Calculated properties

r2SCAN+rVV10 gives C₆H₄I₂N₂O₂ (P2₁/c) a mean Bader basin volume V_Bader of C of 10.0 Å^3, a mean Bader basin volume V_Bader of H of 5.0 Å^3, a mean Bader basin volume V_Bader of O of 16.1 Å^3, a mean Bader basin volume V_Bader of N of 10.6 Å^3 and a mean Bader basin volume V_Bader of I of 44.9 Å^3.

r2SCAN+rVV10 gives barium gallium selenide (BaGa₂Se₄) (I422) a magnitude of CQ(Ga) of 5.22 MHz, a Ga NQR frequency ν_NQR (highest line) of 2.85 MHz, a Vzz at the Se nucleus of -22.3 ×10²¹ V/m² and an asymmetry parameter η of the Se EFG tensor of 0.37.

r2SCAN+rVV10 gives Pb₂Cs₃I₃Cl₄ (Immm) a mean Bader basin volume V_Bader of Cs of 43.1 Å^3, a mean Bader basin volume V_Bader of Pb of 24.3 Å^3, a mean Bader basin volume V_Bader of I of 53.5 Å^3 and a mean Bader basin volume V_Bader of Cl of 38.8 Å^3.

r2SCAN+rVV10 predicts that bismuth sulfide (Bi₈S₃) (R-3m) has a mean atomic volume of 30.8 A^3/atom.

r2SCAN+rVV10 gives barium aluminum antimonide (Ba₂AlSb₂) (Ibam) an intensity reflection coefficient at 450 nm of 37 %, an intensity reflection coefficient at 550 nm of 32 %, an intensity reflection coefficient at 633 nm of 30 % and an intensity reflection coefficient at 650 nm of 31 %.

r2SCAN meta-GGA gives the Ca-Sc-Mg compound CaScMg₂ (P4/mmm) an enthalpy of formation of -0.04 eV atom⁻¹.

r2SCAN meta-GGA gives FeRhAl2 (P4/mmm) an occupation n_3d per Fe atom of 6.9, a centroid of the occupied Fe 3d PDOS (EF = 0) of -2.32 eV, an occupation n_4d per Rh atom of 8.5, a centroid of the occupied Rh 4d PDOS (EF = 0) of -3.31 eV, an occupation n_3p per Al atom of 2.2 and a centroid of the occupied Al 3p PDOS (EF = 0) of -4.25 eV.

r2SCAN+rVV10 shifted to the HSE06 gap predicts that monoclinic InSe (C2/m) has a theoretical absorption edge offset above Eg of 0.31 eV, a lowest photon energy with direct absorption coefficient α_dir ≥ 10 μm⁻¹ of 2.05 eV, an optical absorption coefficient for vertical transitions at a wavelength of 589 nm of 11 per μm and an ideal solar conversion efficiency of a 0.5 micron thick PV cell without phonon-assisted absorption of 20.3 %.